DFT results

Aurivillius-phase SrBi2Ta2O9 [Cmc21] by r2SCAN => elastic constant (C44) 86.8 GPa, elastic constant (C55) 61.5 GPa, elastic constant (C66) 63.2 GPa
La$_3$SbN [Cmmm, orthorhombic] by r²SCAN+rVV10 => mean Bader basin volume (La) 24.8 Å³, mean Bader basin volume (Sb) 41.6 Å³, mean Bader basin volume (N) 14.6 Å³
IGZO [R3m, rhombohedral], +1.5% shear strain between [11-20] and [1-100] by mBJ (remark: doubtful) => hole mass (harmonic mean over directions) 1.803 m_e
tetragonal hafnium oxide, +3% shear strain between [001] and [110] by r²SCAN0 => theoretical band gap 7.52 eV; vs lab value: unstrained HfO2 (monoclinic, P21/c): band gap 6.0 eV (approximate)
MgZnSe2 [Pna21], Se on Zn's site by HSE06 => transition level above valence band (+2/+1) 0.34 eV, transition level below conduction band (+2/+1) 2.78 eV, transition level above valence band (+1/0) 0.72 eV, transition level below conduction band (+1/0) 2.40 eV, transition level above valence band (0/-2) 2.00 eV, transition level below conduction band (0/-2) 1.12 eV
CoMnB$_3$ [Cmcm, orthorhombic] by r²SCAN + SOC => magnetic anisotropy constant 0.29 MJ/m³, magnetic anisotropy energy 0.070 meV per magnetic atom
ZnPtPdY [R3m, rhombohedral] by r2SCAN => field gradient Vzz (Zn) 7.19 ×10²¹ V/m², field gradient's asymmetry (Zn) 0.00, quadrupole coupling size (Zn) 21.2 MHz, highest NQR line (Zn) 6.37 MHz
FeLa$_6$Te$_2$ [P$\bar{6}$2m, hexagonal] by r²SCAN+rVV10 => sizes of spin moments (with spin-orbit coupling, Fe) 2.54 μB